DFT results

[r2SCAN + spin-orbit coupling] GaTaO4 (C2/m, no. 12), positive charge carriers (holes): maximum S²σ/τ at 300 K = 19 ×10¹⁰ W/(m K² s), maximum S²σ/τ at 600 K = 31 ×10¹⁰ W/(m K² s), maximum S²σ/τ at 900 K = 37 ×10¹⁰ W/(m K² s)
[r2SCAN + spin-orbit coupling] Ba2HfSe2S2 (I4/mmm), holes (remark: The undoped crystal's own electrons and holes change the coefficient by 10 μV/K or more up to 10¹⁹ per cm³ at 900 K, and the second set's often at heavier doping and lower temperature too. Those values hang on the gap, and on giving electrons and holes the same relaxation time. r2SCAN usually makes a gap too narrow. HSE06 gives these bands a gap of 1.27 eV): maximum S²σ/τ at 300 K = 15 ×10¹⁰ W/(m K² s), maximum S²σ/τ at 600 K = 32 ×10¹⁰ W/(m K² s), maximum S²σ/τ at 900 K = 42 ×10¹⁰ W/(m K² s)
[HSE06 + spin-orbit coupling] BaAs2F8 (C2/m), holes: maximum S²σ/τ at 300 K = 11 ×10¹⁰ W/(m K² s), maximum S²σ/τ at 600 K = 15 ×10¹⁰ W/(m K² s), maximum S²σ/τ at 900 K = 16 ×10¹⁰ W/(m K² s)
[HSE06 + spin-orbit coupling] Ga3AsSe3 (Cm, no. 8), n-type carriers: maximum S²σ/τ at 300 K = 6.2 ×10¹⁰ W/(m K² s), maximum S²σ/τ at 600 K = 22 ×10¹⁰ W/(m K² s), maximum S²σ/τ at 900 K = 44 ×10¹⁰ W/(m K² s)
[HSE06 + spin-orbit coupling] Y2Ag2TeSe3 (Cm, no. 8), positive charge carriers (holes): largest ratio of power factor to scattering time at 300 K with a thermopower of at least 100 μV/K in magnitude = 2.5 ×10¹⁰ W/(m K² s), largest ratio of power factor to scattering time at 600 K with a thermopower of at least 100 μV/K in magnitude = 7.1 ×10¹⁰ W/(m K² s)
[r2SCAN + spin-orbit coupling] MgSnO3 (R3c), electrons: maximum S²σ/τ at 300 K = 2.3 ×10¹⁰ W/(m K² s), maximum S²σ/τ at 600 K = 6.5 ×10¹⁰ W/(m K² s), maximum S²σ/τ at 900 K = 12 ×10¹⁰ W/(m K² s)
[r2SCAN + spin-orbit coupling] Hg2GeSiP4 (I-4, no. 82), n-type carriers: largest ratio of power factor to scattering time at 300 K with a thermopower of at least 100 μV/K in magnitude = 5.1 ×10¹⁰ W/(m K² s), largest ratio of power factor to scattering time at 600 K with a thermopower of at least 100 μV/K in magnitude = 18 ×10¹⁰ W/(m K² s), largest ratio of power factor to scattering time at 900 K with a thermopower of at least 100 μV/K in magnitude = 42 ×10¹⁰ W/(m K² s)
[HSE06 + spin-orbit coupling] CuAlSeS (Cc, no. 9), n-type carriers: largest ratio of power factor to scattering time at 300 K with a thermopower of at least 100 μV/K in magnitude = 1.8 ×10¹⁰ W/(m K² s), largest ratio of power factor to scattering time at 600 K with a thermopower of at least 100 μV/K in magnitude = 20 ×10¹⁰ W/(m K² s)